Simulation summary

rhombohedral Ba2CdTeO6 (R-3, no. 148) (+3.6% biaxial strain in the (0001) plane, other dimensions held) was studied in PBEsol, where its frequency of the lowest Γ-point optical mode (negative values denote imaginary frequencies) equals 69.35 cm-1.
Within HISS, RhTeBr (P3m1) is found to have a calculated minimum vertical band gap of 2.518 eV and a direction-averaged hole mass mh (harmonic mean) of 0.993 m_e.
A F_{O} center in spinel ZnSc2O4 (in the growth that favours it most) was studied in r2SCAN with HSE06 band edges, where its defect formation energy ΔHD,q (q = +1, EF = EV) equals -2.75 eV and its defect formation energy ΔHD,q (q = 0, EF = EV) equals 2.11 eV.
Within r2SCAN, tetragonal LaCuGa3 (I-4m2, no. 119) is found to have a lightness (L*) of 79, a redness (a*) of -1, a CIELAB yellow-blue coordinate b* of -1 and a CIELAB chroma C* of 2.
rhombohedral ScSbMn2O6 (R3, no. 146) was studied in LDA (remark: not the ground state; doubtful: it includes the strain energy of another functional's geometry), where its ΔEf equals -2.11 eV/atom.
Within HSE06, monoclinic Ca2Al2SiO7 (dicalcium aluminosilicate) (P2_1, no. 4) is found to have a calculated smallest direct gap of 6.49 eV.
Within r2SCAN+rVV10, Cs2CuSb (Cmcm) is found to have a ΔEf of -0.42 eV/atom.
Within HSE06, hexagonal LuCuSi (P6_3mc, no. 186) (+2% biaxial strain in the (0001) plane) is found to have a density of states N(E) averaged over approximately EF ± 0.2 eV of 0.100 states/eV per atom, a strain-induced change in total energy of 8.425 meV per atom and an average in-plane stress (tensile positive) of 3.895 GPa.
Mo3Co on amorphous Al2O3 was studied in r2SCAN (remark: a learned potential made the glass; this method failed a lab check: effective work function on HfO₂), where its effective gate work function φm,eff equals 4.083 eV.
ScFePd2 (I4/mmm) was studied in r2SCAN, where its ΔEf equals -0.48 eV/atom.
tetragonal Sc3AgGa12 (P4/mmm, no. 123) was studied in r2SCAN, where its PDOS(EF) of scandium 3d orbitals per eV per atom of Sc equals 0.53, its PDOS(EF) of silver 4d orbitals per eV per atom of Ag equals 0.061, its PDOS(EF) of gallium 4s orbitals per eV per atom of Ga equals 0.11 and its PDOS(EF) of gallium 4p orbitals per eV per atom of Ga equals 0.21.
A Ge_{Sn} center in hexagonal Y6NiSn2 (P-62m, no. 189) (1 in 6) was studied in vdW-DF2, where its density of states N(E) averaged over approximately EF ± 0.4 eV equals 1.359 states/eV per atom.